SrZrN2 (R-3m); r2SCAN + SOC (remark: The undoped crystal's own electrons and holes change the coefficient by 10 μV/K or more up to 10¹⁸ per cm³ at 600 K and up to 10¹⁹ at 900 K, and the second set's often at heavier doping and lower temperature too. Those values, of which some even have their sign reversed, hang on the gap, and on giving electrons and holes the same relaxation time. r2SCAN usually makes a gap too narrow. HSE06 gives these bands a gap of 1.15 eV); undoped Seebeck coefficient with scattering by density of states (300 K) -348 μV/K; undoped Seebeck coefficient with scattering by density of states (600 K) -296 μV/K; undoped Seebeck coefficient with scattering by density of states (900 K) -266 μV/K